First-principles data

| Crystal | Symmetry | Case | Functional | Remark | Cleaving energy [J/m²] |
|---|---|---|---|---|---|
| ε-GaSe | - | 2D sheet, 2 layers | PBE+D3(BJ) | - | 0.3 |
| VSe2 | P-3m1 | 2D sheet, 5 layers | rev-vdW-DF2 | - | 0.4 |
| SnSSe | Cm | 2D sheet, 1 layer | r2SCAN+D3(BJ) | - | 0.3 |
| Sn2S3Se | Cm | 2D sheet, 1 layer | PBE+D3(BJ) | - | 0.3 |
| rhombohedral Bi2Se3 | R-3m | sheet, 1 layer | PBEsol+D3(BJ) | - | 0.8 |
| ZrMoTeO8 | P3m1 | 2D sheet, 2 layers | PET-OMAD-S+D3(BJ) (machine-learned potential) | - | 0.5 |
| ZrSnS4 | C2/m | sheet, 1 layer | PBE+D3(BJ) | - | 0.3 |
| hexagonal graphite (C) | - | 2D sheet, 3 layers | LDA | - | 0.2 |
| GeBi2Se2Te2 | R3m | 2D sheet, 1 layer | vdW-DF-C09 | - | 0.4 |
| brucite MgH2O2 | - | 2D sheet, 2 layers | PBE+D3(BJ) | - | 0.6 |
| α-GeSe | Pnma | 2D sheet, 3 layers | rev-vdW-DF2 | doubtful | 0.5 |
| epsilon-GaTe | P-6m2 | 2D sheet, 3 layers | PBEsol+D3 | - | 0.3 |